[r²SCAN+rVV10] Al(HPO4)(H2PO4)·4H2O (space group P21, monoclinic): distance to the convex hull = 0.0 meV per atom, atomisation energy per atom = 4.41 eV per atom, mass per unit volume = 2.27 g/cm3
[r²SCAN+U] KMn4(PO4)3 (space group Pnma): distance to the convex hull = 0.0 meV per atom, mass per unit volume = 3.40 g/cm3
[r²SCAN+rVV10] Sc2Rb2As2O (space group I4/mmm, tetragonal): distance to the convex hull = 8 meV per atom, atomisation energy per atom = 4.44 eV per atom, mass per unit volume = 4.21 g/cm3
[r²SCAN+rVV10] SnPuK2Br8 (space group P2/m, monoclinic): distance to the convex hull = 115 meV per atom, atomisation energy per atom = 3.23 eV per atom, mass per unit volume = 4.11 g/cm3, formation energy per atom including spin-orbit coupling = -1.490 eV per atom
[r²SCAN+U+rVV10] PdMnO4 (space group C2/m, monoclinic): distance to the convex hull = 76 meV per atom, mass per unit volume = 5.74 g/cm3
[r²SCAN+rVV10] VCsSe2S (space group P-1, triclinic): distance to the convex hull = 4 meV per atom, atomisation energy per atom = 3.96 eV per atom, mass per unit volume = 4.33 g/cm3
[r2SCAN] Sr4ZnGa3 (space group Pmm2): distance to the convex hull = 33 meV per atom, atomisation energy per atom = 2.55 eV per atom, mass per unit volume = 4.16 g/cm3
[r2SCAN] Ba2RuH6 (space group Fm-3m): distance to the convex hull = 0.0 meV per atom, atomisation energy per atom = 3.38 eV per atom, mass per unit volume = 4.89 g/cm3
[r2SCAN] Cd3Cs2F8 (space group C2/m, monoclinic): distance to the convex hull = 65 meV per atom, atomisation energy per atom = 3.50 eV per atom, mass per unit volume = 4.60 g/cm3
[r2SCAN] NbTmSr2O6 (space group Imm2, orthorhombic) (remark: 4f levels left out): distance to the convex hull = 53 meV per atom, mass per unit volume = 6.23 g/cm3
[r2SCAN] ordered Rb0.5K1.5MgGe (space group Pm, monoclinic): distance to the convex hull = 52 meV per atom, atomisation energy per atom = 1.96 eV per atom, mass per unit volume = 2.29 g/cm3
[r²SCAN+rVV10] In2SrSe4 (space group Cccm, orthorhombic): distance to the convex hull = 9 meV per atom, atomisation energy per atom = 3.78 eV per atom, mass per unit volume = 5.17 g/cm3
[r2SCAN] BiGaO3 (space group Pmc21): distance to the convex hull = 42 meV per atom, atomisation energy per atom = 4.39 eV per atom, mass per unit volume = 8.44 g/cm3, formation energy per atom including spin-orbit coupling = -1.567 eV per atom
[r2SCAN] SnSc3Na3O8 (space group R-3m, rhombohedral): distance to the convex hull = 49 meV per atom, atomisation energy per atom = 5.59 eV per atom, mass per unit volume = 3.96 g/cm3, formation energy per atom including spin-orbit coupling = -2.836 eV per atom
[r²SCAN+rVV10] PuSrLiBr6 (space group P-31c, trigonal): distance to the convex hull = 42 meV per atom, atomisation energy per atom = 3.81 eV per atom, mass per unit volume = 4.68 g/cm3, formation energy per atom including spin-orbit coupling = -2.002 eV per atom
[r²SCAN+rVV10] Li3OsBr8 (space group C222): distance to the convex hull = 46 meV per atom, atomisation energy per atom = 3.04 eV per atom, mass per unit volume = 4.60 g/cm3, formation energy per atom including spin-orbit coupling = -0.929 eV per atom